| Formula | Symmetry | Functional | Result |
|---|---|---|---|
| cubic intermetallic AuIn2 | Fm-3m, cubic | WC | unit cell volume 285.1 Å³; number of atoms in the cell 12 |
| CaCl2-type calcium dibromide | - | AM05 | unit cell volume (Z = 2) 199.0 Å³; volume per atom 33.16 Å³ |
| orthorhombic intermetallic FeCoPdNi | Pmmm, orthorhombic | DFT-PBEsol | unit cell volume (4 atoms) 47.11 Å³ |
| tetragonal intermetallic LaYBi | P4/nmm, tetragonal | DFT-HSE06 | unit cell volume 195.1 Å³; number of formula units Z 2; volume per atom 32.52 Å³ |
| cubic Sr2AlNbO6 (strontium aluminum niobate) | Fm-3m, cubic | MACE-MPA-0 (machine-learned potential) | unit cell volume (Z = 4) 488.1 Å³ |
| monoclinic Lu2IrH3I2 | Cm, monoclinic | r2SCAN+D3 | unit cell volume (Z = 2) 319.8 Å³ |
| tetragonal SbGaO3 | P4mm, tetragonal | MACE-MPA-0+D3(BJ) (machine-learned potential) | unit cell volume 63.57 Å³; number of formula units Z 1 |
| Pt5Rh3 | I4/mmm | DFT-r2SCAN | unit cell volume (Z = 2) 235.2 Å³ |
| UNiGe | Pnma | DFT-r2SCAN | unit cell volume (Z = 4) 215.2 Å³; volume per atom 17.93 Å³ |
| triclinic HfZr2Se3S3 | P1, triclinic | r2SCAN+D3(BJ) | unit cell volume 217.4 Å³; number of formula units Z 1; volume per atom 24.15 Å³ |
| alpha-dysprosium sesquisulfide | - | optB88-vdW | unit cell volume 429.4 Å³; number of formula units Z 4 |
| Li2O | Pn-3m | DFT-PBEsol | unit cell volume 71.18 Å³; number of formula units Z 2; volume per atom 11.86 Å³ |
| monoclinic In4Al4N2As5P | Cm, monoclinic | DFT-PBEsol | unit cell volume (32 atoms) 681.5 Å³ |
| tetragonal gallium aluminum phosphide Ga3AlP4 | P-4m2, tetragonal | N12 | unit cell volume 158.5 Å³; number of formula units Z 1; volume per atom 19.81 Å³ |
| hexagonal WS2 (tungsten(IV) sulfide) | P6_3/mmc, hexagonal | rev-vdW-DF2 | unit cell volume 107.7 Å³; number of formula units Z 2; volume per atom 17.95 Å³ |
| tetragonal intermetallic HfZrCu | I4mm, tetragonal | MACE-MPA-0 (machine-learned potential) | unit cell volume 115.4 Å³; number of formula units Z 2; volume per atom 19.23 Å³ |